Computed values

Calculations on Ti2Cl3IBr2 in Pm with PBE+D3(BJ) yield a volume of the conventional unit cell (8 atoms) of 215.0 Å³.
Calculations on AlB2-type NbB2 in P6/mmm with optB86b-vdW yield a volume of the conventional unit cell (Z = 1) of 27.70 Å³.
With PBEsol, we obtain for CdCu₄O₈Zn in F-43m, no. 216 a volume of the conventional unit cell (56 atoms) of 601.5 Å³ and a volume per atom of 10.74 Å³.
With r²SCAN, we obtain for Rh₄Si₃Sr in P4/mmm, no. 123 a volume of the conventional unit cell (Z = 1) of 132.9 Å³.
Calculations on Cd₂O₈V₃ in C2/m, no. 12 with PBEsol yield a volume of the conventional unit cell of 299.2 Å³, a number of formula units Z of 2 and a volume per atom of 11.51 Å³.
Calculations on B₆LuTi₂ in R-3m, no. 166 with r²SCAN yield a volume of the conventional unit cell (hexagonal axes) of 252.4 Å³ and a number of formula units Z of 3.
With r²SCAN, we obtain for AmF₆Na₃ in P2₁/c, no. 14 a volume of the conventional unit cell (20 atoms) of 293.6 Å³ and a volume per atom of 14.68 Å³.
With r²SCAN, we obtain for Ca₃Pd₂Rh in Cmmm, no. 65 a volume of the conventional unit cell of 498.2 Å³ and a number of atoms in the cell of 24.
Calculations on Bi₂MgNi₂Zr in I-42d, no. 122 with PBEsol yield a volume of the conventional unit cell of 472.7 Å³ and a number of formula units Z of 4.
Calculations on MoSiW in F-43m, no. 216 with RPBE yield a volume of the conventional unit cell of 217.2 Å³, a number of formula units Z of 4 and a volume per atom of 18.10 Å³.
With vdW-DF2, we obtain for MoPt2-type Pt₂V in Immm, no. 71 a volume of the conventional unit cell (Z = 2) of 96.24 Å³.
With r²SCAN, we obtain for H₆K₃Mn in Fm-3m, no. 225 a volume of the conventional unit cell of 580.8 Å³, a number of atoms in the cell of 40 and a volume per atom of 14.52 Å³.
Calculations on sodium phosphide (Na₃P) in Pm-3m, no. 221 with r²SCAN yield a volume of the conventional unit cell (Z = 1) of 165.0 Å³.
With MS2, we obtain for A15 vanadium-gallium in Pm-3n, no. 223 a volume of the conventional unit cell of 106.7 Å³, a number of atoms in the cell of 8 and a volume per atom of 13.33 Å³.
With r²SCAN, we obtain for BeO₃Si in Ibam, no. 72 a volume of the conventional unit cell (40 atoms) of 420.8 Å³.
Calculations on CsFeMo₂O₈ in P-3m1, no. 164 with PBE+U yield a volume of the conventional unit cell of 239.5 Å³ and a number of atoms in the cell of 12.
Calculations on tetragonal cadmium diphosphide with r²SCAN yield a volume of the conventional unit cell (Z = 8) of 560.9 Å³.
Calculations on Ca4N2HCl in R-3m with LDA yield a volume of the conventional unit cell (hexagonal axes, Z = 3) of 394.3 Å³ and a volume per atom of 16.43 Å³.
Calculations on strontium gallium tantalate (Sr₂GaTaO₆) in I4/m, no. 87 with r²SCAN yield a volume of the conventional unit cell of 245.2 Å³ and a number of atoms in the cell of 20.
Calculations on BaNiO2 in P3121 with HSE06 yield a volume of the conventional unit cell of 199.0 Å³ and a number of formula units Z of 3.
With PBEsol, we obtain for Ag₃Al₂Co₃ in Pm, no. 6 a volume of the conventional unit cell (Z = 1) of 109.4 Å³.
Calculations on antiperovskite CdNNi₃ with r²SCAN yield a volume of the conventional unit cell (5 atoms) of 55.60 Å³ and a volume per atom of 11.12 Å³.
Calculations on RuTi₃ in P4/mmm, no. 123 with AM05 yield a volume of the conventional unit cell (4 atoms) of 61.44 Å³.
Calculations on As₂LaNiPd in I-4m2, no. 119 with rMS-RPBEl yield a volume of the conventional unit cell of 183.4 Å³, a number of atoms in the cell of 10 and a volume per atom of 18.34 Å³.